crystal, method, max. EO coefficient r_ij [pm/V], largest product of the cubed refractive index and the Pockels coefficient [pm/V], largest n³r divided by the dielectric constant along the field [pm/V]
stannite GaZn2CuS4, r2SCAN, 1.72, 27.1, 3.01